DFT results

With r²SCAN, we obtain for NiFeCrO4 (space group P4_122) a Curie temperature of 504 K, a T_ord (mean field) of 657 K, a paramagnetic Curie temperature θp of -616 K and a spin-wave bandwidth of 158 meV. In the lab, NiFeCrO4 (inverse spinel, Fd-3m) shows a Curie temperature of 325 °C.
Calculations on AcV3(BO3)4 (space group R3) with r2SCAN+U yield a Curie temperature of 13 K, a T_ord (mean field) of 18 K, a paramagnetic Curie temperature θp of 18 K, a spin-wave bandwidth of 7.7 meV, a spin wave stiffness D of 15 meV Å² and an exchange stiffness of 0.17 pJ/m.
Calculations on VCrRuSi (space group F-43m) with r²SCAN yield a Curie temperature of 879 K, a T_ord (mean field) of 1240 K, a paramagnetic Curie temperature θp of -1040 K and a spin-wave bandwidth of 1140 meV.
Calculations on Sr2CuCl6 (space group P2_1/c) with r2SCAN+U+rVV10 yield a Curie temperature of 0.86 K, a T_ord (mean field) of 1.3 K, a paramagnetic Curie temperature θp of 1.3 K, a spin-wave bandwidth of 1.5 meV, a spin wave stiffness D of 2.7 meV Å² and an exchange stiffness of 0.00 pJ/m.
Calculations on BaPaMoO6 (space group P-31c) with r²SCAN yield a Curie temperature of 13 K, a T_ord (mean field) of 18 K, a paramagnetic Curie temperature θp of 18 K, a spin-wave bandwidth of 13 meV, a spin wave stiffness D of 49 meV Å² and an exchange stiffness of 0.13 pJ/m.
With r2SCAN+U, we obtain for FeInCrF6 (space group C2) a Curie temperature of 7.3 K, a T_ord (mean field) of 26 K, a paramagnetic Curie temperature θp of 25 K and a spin-wave bandwidth of 8.0 meV.
With r²SCAN, we obtain for Y12Co6Sb (space group Im-3) a Curie temperature of 205 K, a T_ord (mean field) of 350 K and a paramagnetic Curie temperature θp of 350 K.
Calculations on Sr2AlO4 (space group I4/mmm) with r²SCAN yield a Curie temperature of 212 K, a T_ord (mean field) of 309 K, a paramagnetic Curie temperature θp of 307 K and a spin-wave bandwidth of 1100 meV.